Simulation summary

| Crystal | Space group | Method | Cell volume [Å³] | Number of formula units Z |
|---|---|---|---|---|
| trigonal In2PSb | P3m1 | PET-OMat-S (machine-learned potential) | 125.6 | 1 |